Computed values

| Compound | Space group | System | Functional | Remark | Lowest zone-center optical phonon frequency (negative if imaginary) [1/cm] |
|---|---|---|---|---|---|
| CSe2 | Cmce | under 6 GPa pressure | rVV10 | doubtful: two programs disagree under rVV10 | 60.84 |